Calculated properties

crystal, symmetry, functional, remark, result
GeO4Pb, "Pnc2, No. 30", PET-MAD-S 1.6 (machine-learned potential), -, unit cell volume (Z = 2) 136.8 Å³
Ba2CoSi2O7, P-421m, r²SCAN+U, -, volume of the unit cell 367.4 Å³; number of atoms in the cell 24
RbBa2O, Cmme, r²SCAN+rVV10, -, cell volume 935.5 Å³; number of formula units Z 4
MnAg3, I4/mmm, r²SCAN, not the ground state, cell volume V 271.9 Å³; number of formula units Z 4
thallium tetrathiophosphate, "Pnma, No. 62", BEEF-vdW, -, cell volume (32 atoms) 981.8 Å³
Cu4S3Se3Zr2, "Cm, No. 8", PBEsol0+SOC, -, unit-cell volume 468.9 Å³; number of formula units Z 2
CuLuPdSn, "F-43m, No. 216", HSE12s, -, unit-cell volume (Z = 4) 292.0 Å³
SrAu6F8, R-3, PBEsol, -, "unit cell volume (hexagonal axes, 45 atoms) 703.2 Å³"
AcNaTe2, "P6_3/mmc, No. 194", PET-MAD-S 1.6 (machine-learned potential), -, unit cell volume (Z = 2) 297.9 Å³
CeOSbTa, "P4/nmm, No. 129", r²SCAN, doubtful: the cell isn't fully relaxed, volume of the unit cell (Z = 2) 162.9 Å³
Co4Mo5Nb, "P4/mmm, No. 123", r²SCAN, -, unit cell volume 141.5 Å³; number of atoms in the cell 10
IrV8, "I4/mmm, No. 139", r²SCAN, -, conventional cell volume 239.1 Å³; number of formula units Z 2